crystal	space group	case	theory	result
CoIr2	I4/mmm	-	r2SCAN	plasma energy 6.06 eV; Fermi-surface rms average of vF 4.31 ×10⁵ m/s; ρλ 6.50 ×10⁻¹⁶ Ω m²; plasma frequency along the direction where it is lowest 4.86 eV; largest principal plasma frequency 6.58 eV; ρλ product along the best axis 5.66 ×10⁻¹⁶ Ω m²
DyMoO4Cl	C2/m	molybdenum-on-dysprosium antisite	r²SCAN with HSE06 band edges	PL FWHM (300 K, electron capture, initial charge +1) 0.56 eV
Ag2TiN2	P-3m1	-	GAM	single-crystal elastic constant C33 158.2 GPa; single-crystal elastic constant C44 8.40 GPa; ν_VRH 0.359; longitudinal wave velocity of the polycrystalline aggregate 4.581 km/s; isotropic aggregate VS 2.149 km/s; elastic Debye temperature θD 302.7 K
La6IrP2Se3	C2/m	-	r²SCAN+rVV10	C44 52.8 GPa; C55 35.0 GPa; C66 31.2 GPa; C15 15.9 GPa; C25 -5.8 GPa; C35 -2.3 GPa
CaMn4Si5O15	P-1	-	r²SCAN+U	incompressibility 108 GPa
Eu5Nb4O15	P-3m1	-	r2SCAN	PDOS(EF) of europium 5d orbitals per eV per atom of Eu 0.011; PDOS(EF) of europium 4f orbitals per eV per atom of Eu 1.92; PDOS(EF) of niobium 4d orbitals per eV per atom of Nb 0.051; PDOS(EF) of oxygen 2p orbitals per eV per atom of O 0.010
CdZnTe2	P3m1	keeping the MgZnTe2 lattice	r2SCAN	average nearest-neighbor distance ⟨dNN⟩ 2.680 Å; average distance from the Cd site to its 4 nearest neighbors 2.786 Å
VCuSi2	P2_1/m	-	r2SCAN	maximum on-site magnetic moment 1.13 Bohr magnetons; μ0M 0.00 T; absolute spin polarisation at the Fermi level 0.00 %; lowest energy among non-FM spin configurations, referenced to FM -41 meV per magnetic atom
Na3H2F	I4/mmm	-	G0W0+BSE	binding energy E_bind of the lowest momentum-direct exciton 1.272 eV; excitation energy of the lowest-lying bright excitonic state 6.852 eV; real part of the complex refractive index at 589 nm with excitonic effects 1.625
CsCaPO4	P2_1/m	-	r²SCAN shifted to the HSE06 gap	RI at 589 nm (along b) 1.62; refractive index (589 nm, 35° from c) 1.63; principal refractive index at 589 nm (17° from a) 1.64
Y2Pt3CuGe4	P-4m2	-	r2SCAN	PDOS(EF) of yttrium 4d orbitals per eV per atom of Y 0.60; PDOS(EF) of platinum 5d orbitals per eV per atom of Pt 0.28; PDOS(EF) of copper 3d orbitals per eV per atom of Cu 0.15; PDOS(EF) of germanium 4s orbitals per eV per atom of Ge 0.080; PDOS(EF) of germanium 4p orbitals per eV per atom of Ge 0.34
ZrCo6As4	P-6m2	-	r2SCAN	dNN(Co–As) 2.27 Å; dNN(Zr–As) 2.84 Å
Mg3La3PdIn2	-	film, in (10-10) orientation,, ≈13-Å-thick layer with the outermost In substituted by Sn, indices in the ordered crystal's lattice basis	HSE06	work function φ 2.98 eV
La3CuAl4	Pmmn	-	r2SCAN	PDOS(EF) of lanthanum 5d orbitals per eV per atom of La 0.93; PDOS(EF) of lanthanum 4f orbitals per eV per atom of La 0.078; PDOS(EF) of copper 3d orbitals per eV per atom of Cu 0.095; PDOS(EF) of aluminum 3p orbitals per eV per atom of Al 0.37
Na2SrMg(PO4)2	P2_1/c	-	HSE06	theoretical bandgap 7.11 eV
Ti2ON	P4/mmm	-	r2SCAN	mean atomic volume 9.6 Å3/atom